Calculated properties

HSE06 hybrid DFT gives TlSr2MnO5 [#123] a theoretical minimum vertical gap between the valence and conduction bands of 2.52 eV and a theoretical band gap with SOC of 2.12 eV. r2SCAN+rVV10 gives FrLiMgSe2 [#119] a theoretical minimum vertical gap between the valence and conduction bands of 3.23 eV, a theoretical band gap with SOC of 3.07 eV and a theoretical SOC-corrected minimum direct gap of 3.07 eV.